We ran PET-MAD-S 1.6 (machine-learned potential) on Ag10P2S8ICl3 (Cm, monoclinic) and found that its unit cell volume is 1061 Å³, its number of formula units Z is 2 and its volume per atom is 22.11 Å³. When V2Zn4O9 (P2_1, monoclinic) is calculated with r2SCAN+U, the unit-cell volume is 722.4 Å³ and the number of atoms in the cell is 60. We ran AM05 on cassiterite (stannic oxide) and found that its conventional cell volume (Z = 2) is 73.14 Å³. When sodium lanthanum oxide (NaLaO2) (I4_1/amd, tetragonal) is calculated with DFT-r2SCAN, the cell volume V is 263.0 Å³ and the number of atoms in the cell is 16. When AlAuRh2 (P4/mmm, tetragonal) is calculated with DFT-PBEsol, the volume of the conventional unit cell (4 atoms) is 57.61 Å³ and the volume per atom is 14.40 Å³. We ran r2SCAN+rVV10 on SnPbO2 (P4mm) and found that its cell volume V is 73.27 Å³ and its number of formula units Z is 1. We ran DFT-HSE06 on ordered Hf0.5Ti0.5Sn2Al3 (I-42m, tetragonal) and found that its cell volume (24 atoms) is 473.5 Å³. We ran rev-vdW-DF2 on WNb2Se2S4 (Cm, monoclinic) and found that its cell volume V is 353.3 Å³, its number of atoms in the cell is 18 and its volume per atom is 19.63 Å³.